compound; space group; system; theory; remark; result; experiment
Sc₆Zn₅Ge; Cmmm, No. 65; -; r2SCAN; -; "average net Bader charge per Sc atom 1.43 e; average net Bader charge per Zn atom -1.34 e; average net Bader charge per Ge atom -1.89 e"; -
Cs₃Ag₃Ta₂S₈; C2, No. 5; -; r2SCAN + SOC; -; "spin splitting of the valence band 0.00 meV; k-linear spin-splitting coefficient of the valence band 0.06 eV Å; energy separation of the spin-split conduction bands 5 meV; spin-splitting coefficient α for conduction electrons 0.12 eV Å"; -
Sr3Fe3NbSi2O14; P321; -; r2SCAN+U; -; "per-atom electron population of the occupied O(2p) states 5.2; O 2p-band center vs. VBM (occupied states) -2.30 eV"; -
silver sulfide (Ag₂S); Fd3̄m, No. 227; -; r2SCAN; -; heat of formation 0.01 eV/atom; Ag2S (alpha, orthorhombic, P21/c): formation enthalpy = -32.59 kJ/mol (298 K)
BeZnGe₂As₄; I4̄2m, No. 121; lithium interstitial; the study of a defect (r2SCAN, against HSE06's band edges); -; "energy of formation of the defect with the Fermi energy at the gap centre, in the growth limit that favours it 0.36 eV; ΔE_f of the interstitial (E_F at mid-gap, μ of the pure element) -0.72 eV"; -
InGaS₂; Pmn2₁, No. 31; -0.8% uniaxial strain parallel to [010]; r2SCAN; -; "strain energy 0.417 meV/atom; uniaxial stress (+ tensile, − compressive) -0.720 GPa"; -
C₁₆H₁₀Br₂O₃; P1̄, No. 2; -; r2SCAN+rVV10; -; "formation energy relative to the convex hull 283 meV/atom; cohesive energy per atom 5.22 eV/atom; crystal density 1.87 g/cc"; -
W2MoS6; P3m1; temperature: 300; r2SCAN+rVV10; -; "direction-averaged phonon thermal conductivity of the isotopically pure crystal at 300 K from the Boltzmann transport equation with r2SCAN 134.80 W/m-K; four-phonon scattering rate of heat-carrying phonons normalized to their total rate at 300 K (Boltzmann equation, r2SCAN functional) 3.9 %; phonon MFP at 50% of cumulative κ_L at 300 K from the Boltzmann transport equation with r2SCAN 297.5 nm"; -
BaIn₆Sn; P4/mmm, No. 123; -; r2SCAN; -; "mean Ba Bader volume 31.1 Å3; mean In Bader volume 30.2 Å3; mean Sn Bader volume 29.7 Å3"; -
Nb4Ag3; P6/mmm; on the lattice of Nb4Cu3; PET-MAD-S 1.6 (machine-learned potential); -; B_0 204 GPa; -
BaCa₂Mg₂In₂; R3̄m, No. 166; -; PBEsol; -; minimum optical phonon frequency ω_min at the Γ point (imaginary modes negative) 59.61 cm-1; -
HfSbTe; Immm, No. 71; -; r2SCAN+rVV10; -; "Hf-5d N(E_F) per eV per Hf atom 0.17; Sb-5s N(E_F) per eV per Sb atom 0.003; Sb-5p N(E_F) per eV per Sb atom 0.15; Te-5s N(E_F) per eV per Te atom 0.003; Te-5p N(E_F) per eV per Te atom 0.11"; -
SrTa2V2O11; Cm; -; r2SCAN; -; maximum clamped-ion Pockels coefficient 0.88 pm/V; -
La4SiAsTe2; P2/m; -; r2SCAN+rVV10; -; "elastic modulus c44 50.8 GPa; elastic modulus c55 50.9 GPa; elastic modulus c66 37.8 GPa; elastic modulus c15 -20.7 GPa; elastic modulus c25 20.4 GPa; elastic modulus c35 -0.2 GPa"; -
CoNi2Ga; P4/mmm; -; PBEsol; -; "DOS within ~0.2 eV of E_F 1.075 states/eV per atom; Fermi-surface average of v_F 2.078 10⁵ m/s; spin polarization around the Fermi energy -68.85 %; highest spin moment of any atom 1.231 μ_B"; -
MgHgTe₂; P4̄m2, No. 115; hole carriers; r2SCAN + SOC; The undoped crystal's own electrons and holes change the coefficient by 10 μV/K or more up to 10¹⁸ per cm³ at 900 K, and the second set's often at heavier doping and lower temperature too. Those values hang on the gap, and on giving electrons and holes the same relaxation time. r2SCAN usually makes a gap too narrow. HSE06 gives these bands a gap of 1.13 eV; "S (600 K, doping 1e+18 cm⁻³) 586 uV/K; S (600 K, doping 1e+19 cm⁻³) 390 uV/K; S (600 K, doping 1e+20 cm⁻³) 205 uV/K; S (600 K, doping 1e+21 cm⁻³) 75 uV/K"; -